Computed values

SrCd5P4 [No. 164]
functional: MACE-MPA-0 (machine-learned potential)
unit-cell volume (10 atoms): 234.3 Å³

Ca3CrN3 [No. 176]
functional: r2SCAN+rVV10
unit-cell volume: 225.4 Å³
number of atoms in the cell: 14

Cd3HgS4 [No. 215]
functional: GGA-PBEsol
unit-cell volume (8 atoms): 198.8 Å³

Mg3Zn11O14 [No. 146]
functional: r2SCAN+rVV10
unit-cell volume (hexagonal axes, Z = 3): 802.2 Å³

Rb2ZrF6 [P-3m1]
functional: PBE0
unit-cell volume: 162.8 Å³
number of atoms in the cell: 9

Ca3BeN2O [No. 123]
functional: BLYP
unit-cell volume (7 atoms): 104.1 Å³
volume per atom: 14.87 Å³

FeCo3Pd2 [No. 10]
functional: GGA-PBEsol
unit-cell volume (Z = 1): 72.88 Å³
volume per atom: 12.15 Å³

D022 NbAl3 [No. 139]
functional: MACE-MPA-0 (machine-learned potential)
unit-cell volume: 123.8 Å³
number of atoms in the cell: 8
volume per atom: 15.47 Å³